Computed values

Holes in LiIrSn4 (I4/mcm) was studied in HSE06 + spin-orbit coupling, where its 900 K Seebeck coefficient when doped to 1e+18 carriers per cubic centimeter equals -14 μV K⁻¹, its 900 K Seebeck coefficient when doped to 1e+19 carriers per cubic centimeter equals -14 μV K⁻¹, its 900 K Seebeck coefficient when doped to 1e+20 carriers per cubic centimeter equals -10 μV K⁻¹ and its 900 K Seebeck coefficient when doped to 1e+21 carriers per cubic centimeter equals 26 μV K⁻¹.
VF4 (P21/c) (spins alternating (001) planes) was studied in vdW-DF-cx, where its magnetization M equals 0.0 μ_B/atom.
Within DFT (r2SCAN), Ca2Ga4Mg3 (No. 64) is found to have a Ca-3d N(EF) per eV per Ca atom of 0.43, a Ga-4s N(EF) per eV per Ga atom of 0.080 and a Ga-4p N(EF) per eV per Ga atom of 0.38.
Al2InP2Sb (No. 119) was studied in DFT (PBEsol) (remark: doubtful), where its ⟨ε∞⟩ equals 10.68, its lattice thermal conductivity at 300 K, averaged over x, y and z equals 23.75 W/(m K), its in-plane (⊥ c) lattice thermal conductivity at 300 K equals 27.67 W/(m K), its orientation-averaged phonon thermal conductivity at 300 K for isotopically pure material equals 24.00 W/(m K) and its direction-averaged n(0) equals 3.268.
Within r²SCAN+U, BaEuO4V (No. 5) is found to have a V/N of 14 Å^3/atom.
BaCaZnTe3 (Cmcm) was studied in r²SCAN+rVV10 (remark: has imaginary modes), where its lowest phonon frequency ω_min (imaginary shown as negative) equals -12 cm^-1, its highest phonon frequency ω_max equals 216 cm^-1 and its highest zone-center longitudinal optical phonon frequency equals 216 cm^-1.
Al2Si2O7 (C2/m) was studied in hybrid DFT (HSE06), where its calculated bandgap equals 7.3 eV.
BiNiRh3Te3Y4 (No. 160) (temperature: 300) was studied in Boltzmann equation in PET-MAD, on a structure that the potential relaxed and DFT didn't, where its ratio of coherences' conductivity κC to total lattice thermal conductivity at 300 K (Boltzmann equation, machine-learned force field) equals 9.76 %, its four-phonon scattering rate normalized to the total rate for heat-carrying phonons at 300 K (BTE with MLP force constants) equals 11.8 %, its phonon MFP at 50% of cumulative κL at 300 K from the Boltzmann transport equation with an MLIP equals 16.5 nm, its κL along a at 300 K (MLIP, BTE) equals 1.87 W/(m K), its MLIP-based phonon thermal conductivity in the b direction at 300 K from Boltzmann transport theory equals 1.87 W/(m K) and its c-axis κ_lat at 300 K from Boltzmann transport with a machine-learned force field equals 2.22 W/(m K).
Within r²SCAN+rVV10, C10H13Cl2N3O4 (P-1) is found to have a CBM effective mass of 8.00 m₀.
Within DFT (r2SCAN), Al4O7Sr(210) (No. 31) (terminated by O over Al, from the bulk band edges) is found to have a conduction band minimum below the vacuum level of 4.3 eV.
hexagonal Si2Ta was studied in DFT (r2SCAN), where its density ρ equals 9.11 g/cm3, its E_compound − E_competing phases equals -104 meV per atom, its cohesive energy equals 6.22 eV atom⁻¹ and its density of states at the Fermi energy equals 0.31 per eV per atom. As measured, it has a density of 9.2 g/cm³.
Within DFT (r2SCAN), Al4Ir5Zr (No. 123) is found to have a Zr 4d electron count per atom (filled states) of 3.0, a mean energy of the filled zirconium 4d states measured from the Fermi level of -2.79 eV, an Ir 5d electron count per atom (filled states) of 8.1, a mean energy of the filled iridium 5d states measured from the Fermi level of -3.50 eV, an Al 3p electron count per atom (filled states) of 2.2 and a mean energy of the filled aluminum 3p states measured from the Fermi level of -5.11 eV.
Within r²SCAN+rVV10, C2H3N3S (P21/c) is found to have a C 2p electron count per atom (filled states) of 2.4, an occupied C 2p band center relative to the valence band maximum of -5.76 eV, a H 1s electron count per atom (filled states) of 0.6, an occupied H 1s band center relative to the valence band maximum of -7.71 eV, a N 2p electron count per atom (filled states) of 3.7 and an occupied N 2p band center relative to the valence band maximum of -4.66 eV.
GeInPt6 (No. 123) was studied in DFT (PBEsol), where its wavenumber of the lowest-lying optical phonon at the Brillouin zone centre (negative if imaginary) equals 67.70 cm^-1.
Within DFT (r2SCAN), Pb2Ga2S5 (Pbca) is found to have a nearest-neighbour Ga–S distance of 2.24 Å and a nearest-neighbour Pb–S distance of 2.84 Å.
CScTeY (No. 186) was studied in DFT (PBEsol), where its wavenumber of the lowest-lying optical phonon at the Brillouin zone centre (negative if imaginary) equals 75.98 cm^-1, its basal-plane resistivity due to electron-phonon scattering at 300 K equals 43.91 uOhm cm, its phonon-limited electrical resistivity ρc at 300 K equals 199.8 uOhm cm, its electron-phonon interaction constant lambda equals 0.346 and its electron mean free path (EMFP) at 300 K equals 5.305 nm.
A native Se interstitial (Se_i) in AgCu2NbSe4 (No. 111) (optimal growth conditions for forming the defect) was studied in r²SCAN+rVV10 with HSE06 band edges, where its defect formation energy at mid-gap equals 1.58 eV.
La2NbO10RbTi2 (No. 99) was studied in an optimally tuned hybrid with spin-orbit coupling, where its calculated bandgap equals 4.0 eV.
Within r²SCAN+rVV10, NiS5Ta2(021) (No. 63) (terminated by S over S, Ta, Ni and S) is found to have a direction-averaged surface stress (tensile positive) of 0.4 N/m.
Within r²SCAN+rVV10, Cl4Cs2O2U (No. 12) (300 K) is found to have a constant-volume volumetric heat capacity ρc_v of 1.33 MJ/(m³ K).
Within DFT (r2SCAN), AlMgZr2 (No. 123) is found to have a Zr 4d electron count per atom (filled states) of 3.3, a mean energy of the filled zirconium 4d states measured from the Fermi level of -1.38 eV, an Al 3p electron count per atom (filled states) of 2.2 and a mean energy of the filled aluminum 3p states measured from the Fermi level of -2.62 eV.
InS8Zr5 (No. 12) was studied in DFT (r2SCAN), where its elastic constant C44 equals 29.8 GPa, its elastic constant C55 equals 27.6 GPa, its elastic constant C66 equals 34.7 GPa, its elastic constant C15 equals 1.8 GPa, its elastic constant C25 equals 2.7 GPa and its elastic constant C35 equals 11.3 GPa.
Within DFT (r2SCAN), Fe3Ni (No. 194) is found to have a magnetisation μ_0M computed with the r²SCAN functional of 2.31 T, a self-consistent r2SCAN anisotropy field of 0.2 T, a theoretical limit of the maximum energy product (self-consistent r2SCAN) of 385 kJ/m³ and a magnetic hardness parameter κ (self-consistent r2SCAN) of 0.22.
Within r²SCAN+rVV10, OPb (No. 87) (under +1.2% shear between [100] and [001]) is found to have a wavenumber of the lowest-lying optical phonon at the Brillouin zone centre (negative if imaginary) of 21.23 cm^-1.
V2W3Cr4 (P-3m1) was studied in DFT (r2SCAN), where its compression modulus equals 190 GPa.
C12H15BN2 (P21/m) was studied in r²SCAN + spin-orbit coupling, where its hole-band spin splitting equals 0.00 meV, its spin-splitting parameter α of the valence band equals 0.00 eV Å, its CB spin splitting equals 0.00 meV and its conduction band spin splitting parameter αc equals 0.00 eV Å.
The (100) facet of güggenite (Cu2MgO3) (terminated by Cu2MgO3 over Cu2MgO3) was studied in DFT (r2SCAN), where its unoccupied surface-state depth (Ec − Ess) equals 0.54 eV and its direction-averaged surface stress (tensile positive) equals 1.9 N/m.
Within r²SCAN+rVV10 with HSE06 band edges, SiC(100) [F-43m] contacted by cubic Pt(100) (remark: this method failed a lab check: a barrier's change between two metals on one substrate) is found to have an electron injection barrier of 0.58 eV and a hole injection barrier of 1.65 eV. Measurements on Pt on SiC (3C) find a Schottky barrier for electrons of 1.35 eV (n-type, after sintering up to 800 C, interface reacted to silicide and carbide).
NaO12P4Y (No. 14) was studied in DFT (r2SCAN), where its energy above hull (E_hull) equals 0.0 meV per atom, its cohesive energy equals 5.59 eV atom⁻¹ and its density ρ equals 3.14 g/cm3.
a ML MoSe2 channel with an Al0.9Mg0.1O1.45 dielectric was studied in dielectric-dependent PBE0 (remark: a learned potential made the glass; this method failed its lab check), where its calculated band gap of the dielectric equals 7.083 eV.
AcLi2Te4Y (No. 10) was studied in r²SCAN+rVV10 shifted to the HSE06 gap, where its n∞ equals 2.69, its optical permittivity ε_opt equals 7.21, its refractive index at a wavelength of 589 nm equals 3.04, its Δn(λ → ∞) equals 0.084, its Δn(589 nm) equals 0.146 and its E_onset (direct absorption, α = 1/μm) equals 2.57 eV.
Electrons in CaPb3 (Pm-3m) was studied in HSE06 + spin-orbit coupling, where its 900 K Seebeck coefficient when doped to 1e+18 carriers per cubic centimeter equals -27 μV K⁻¹, its 900 K Seebeck coefficient when doped to 1e+19 carriers per cubic centimeter equals -28 μV K⁻¹, its 900 K Seebeck coefficient when doped to 1e+20 carriers per cubic centimeter equals -30 μV K⁻¹ and its 900 K Seebeck coefficient when doped to 1e+21 carriers per cubic centimeter equals -45 μV K⁻¹.